{"compound": "scheelite YLiF4", "method": "optB86b-vdW", "formation enthalpy [eV/atom]": -3.9}
{"compound": "ZnTe(100) [F-43m] grown on AlSb(100) [F-43m], lattice match 2", "method": "HSE06", "valence band offset ΔEv (positive if lower in AlSb) [eV]": -0.05}
{"compound": "SnRhLu", "space_group": "P-62m, no. 189", "method": "r²SCAN", "elastic tensor component C11 [GPa]": 200, "elastic tensor component C12 [GPa]": 89.5, "elastic tensor component C13 [GPa]": 102, "elastic tensor component C33 [GPa]": 135, "elastic tensor component C44 [GPa]": 60.9}
{"compound": "YUC2", "space_group": "R-3m", "method": "r²SCAN", "net magnetization [Bohr magnetons per atom]": 0.0}
{"compound": "ReTe2Cl12", "space_group": "P-1, no. 2", "method": "r²SCAN+rVV10 shifted to the HSE06 gap", "theoretical energy difference ΔE (absorption onset minus band gap) [eV]": 0.10, "energy at which direct absorption first reaches 10 per micrometre [eV]": 3.65, "direct-transition absorption coefficient α(589 nm) [per μm]": 0.00, "limiting efficiency of a 0.5-micrometre-thick solar cell based on the direct absorption spectrum [%]": 8.0}
{"compound": "V5Ga4", "space_group": "I4/mmm", "method": "r²SCAN", "DOS at EF [per eV per atom]": 0.46}
{"compound": "Ru2NdP2", "space_group": "I4/mmm, no. 139", "method": "r²SCAN", "modulus of rigidity [GPa]": 69.3, "E [GPa]": 171, "Poisson's ratio ν": 0.23, "calculated density [g cm⁻³]": 8.03, "bulk modulus [GPa]": 70.5, "universal anisotropy index A^U": 3.8}
{"compound": "MnZnCu2Te4", "space_group": "I-42m, no. 121", "method": "r²SCAN + spin-orbit coupling", "anisotropy constant K [MJ/m³]": 1.28, "MAE [meV per magnetic atom]": 1.7, "net spin magnetization [T]": 0.17}
{"compound": "Sc6P5", "space_group": "C2/m, no. 12", "method": "r²SCAN", "number of interstitial electrons per formula unit": 0.07}
{"compound": "CuPtPdMg3Y3", "space_group": "P-6, no. 174", "method": "r²SCAN", "modulus of rigidity [GPa]": 24.2, "E [GPa]": 65.7, "Poisson's ratio ν": 0.36, "calculated density [g cm⁻³]": 6.09, "bulk modulus [GPa]": 75.6, "universal anisotropy index A^U": 0.59}
{"compound": "SnAgCuBaGe", "space_group": "Imm2, no. 44", "method": "HSE06", "theoretical band gap [eV]": 0.0}
{"compound": "BiGaO3", "space_group": "R3c", "method": "optB86b-vdW", "formation enthalpy [eV/atom]": -1.6}
{"compound": "Sn2BeMgP4", "space_group": "I-4, no. 82", "system": "Fe_Sn defect, site 2b at 0 0 0.5", "method": "r²SCAN with HSE06 band edges", "donor level (0/+) above Ev [eV]": 0.28, "donor level (0/+) below Ec [eV]": 1.60, "acceptor level (-/0) above Ev [eV]": 0.63, "acceptor level (-/0) below Ec [eV]": 1.24, "double acceptor level (2-/-) above Ev [eV]": 1.55, "double acceptor level (2-/-) below Ec [eV]": 0.33}
{"compound": "Pt3Rh4Ni2", "space_group": "C2/m, no. 12", "method": "r²SCAN", "mean net atomic charge of Ni from Bader analysis [e]": 0.37, "mean net atomic charge of Rh from Bader analysis [e]": 0.08, "mean net atomic charge of Pt from Bader analysis [e]": -0.35}
{"compound": "PdY2As2", "space_group": "P63mc, no. 186", "system": "Ni_Pd defect, 1 in 8", "method": "HSE06", "substitution energy E_sub [eV]": 0.5}
{"compound": "α-CaF2", "system": "Cu_i defect", "method": "HSE06", "ZPL position for electron capture by a center of charge +2 [eV]": 6.23, "Franck–Condon shift for electron capture at charge +2 [eV]": 2.33, "average phonon energy for electron capture in charge state +2 [meV]": 49, "HR factor S, lower limit (e⁻ capture, charge state +2)": 47.5, "classical electron capture barrier ΔEb (initial charge +2) [eV]": 1.64, "peak emission energy Eem for electron capture at charge +2 (if radiative) [eV]": 3.90}
{"compound": "CaBi2O4", "space_group": "C2/c", "system": "N on O's site, site 8f at 0.22 0.18 0.16", "method": "r²SCAN with HSE06 band edges", "no. of unpaired e⁻ (charge +1)": 0.00, "no. of unpaired e⁻ (charge 0)": 1, "no. of unpaired e⁻ (charge -1)": 0.00}
{"compound": "film of crystalline WZrN2 on amorphous HfSiO4", "method": "r²SCAN with HSE06 band edges", "remark": "a learned potential made the glass; doubtful", "φBp [eV]": 4.021}
{"compound": "ordered Cd0.2Zn0.8Se", "space_group": "R3m, no. 160", "system": "Se_Cd defect", "method": "r²SCAN with HSE06 band edges", "double donor level (+/2+) above Ev [eV]": 0.16, "double donor level (+/2+) below Ec [eV]": 1.74, "donor level (0/+) above Ev [eV]": 0.38, "donor level (0/+) below Ec [eV]": 1.53, "transition level (2-/0) above Ev [eV]": 1.54, "transition level (2-/0) below Ec [eV]": 0.36}
{"compound": "Pr4Na5Si4O16F", "space_group": "I-4, no. 82", "system": "P_Si defect", "method": "HSE06", "remark": "4f levels left out", "transition level (-/+) above Ev [eV]": 5.35, "transition level (-/+) below Ec [eV]": 0.89}
{"compound": "Mn6ScGe6", "space_group": "P6/mmm, no. 191", "system": "elements: metals", "method": "r²SCAN", "energy cost of the most favourable interchange of two atoms of different species [eV]": 2.48}
{"compound": "TlV3O6(SeO3)2", "space_group": "P63", "method": "r²SCAN+rVV10", "formation enthalpy [eV/atom]": -1.9}
{"compound": "Al3AgTl2Si3O12", "space_group": "Cc, no. 9", "method": "r²SCAN", "high-frequency dielectric constant ε∞ (r2SCAN)": 2.61}
{"compound": "SrPt4P6", "space_group": "C2/c", "method": "HSE06", "theoretical minimum vertical gap between the valence and conduction bands [eV]": 0.96, "theoretical energy gap including spin-orbit interaction [eV]": 0.84}